La1 Si8 Sr3 [P-4m2, no. 115] | DFT-r2SCAN | total magnetic moment 0.00 μB per formula unit
Tl2Cu(SO4)2·6H2O [P21/c] | r2SCAN+U | magnetic moment 1.00 μB per formula unit
Ba2LaCoO6 [Fm-3m] | vdW-DF2 (remark: another spin order may be lower) | total magnetic moment per formula unit 1.98 μB
Ag1 In1 K2 P2 [Ibam, no. 72] | r2SCAN+rVV10 | magnetic moment per formula unit 0.00 μB